We ran MS-PBEl on Au at the Hg position in β-HgS (space group No. 216) (site fraction 1/27) (remark: doubtful) and found that its total spin magnetic moment of the cell is 0.499 μB and its maximum local spin moment is 0.099 μB.